First-principles data

crystal	symmetry	functional	mean linear thermal expansion at 300 K by PBEsol [10⁻⁶/K]	mean Grüneisen parameter at 300 K by PBEsol	thermal pressure coefficient at 300 K by PBEsol [MPa/K]
Eu2Cu3Ag6In8	R-3m	PBEsol, quasi-harmonic to first order	19.7	2.28	4.72